Compound  Symmetry  Case  Functional  Result
trigonal Sc12Hf11WN24  P-3m1  (01-12) slab  RPBE  H adsorption energy (RPBE) -0.56 eV; N adsorption energy (RPBE) -0.93 eV; ΔE_H* − ΔE_N* (RPBE) 0.36 eV
tetragonal Mg3Si2  P4/mbm  (201) slab  RPBE  H adsorption energy (RPBE) -0.17 eV
CrB-type NiB  -  (111) slab  RPBE  H adsorption energy (RPBE) -0.26 eV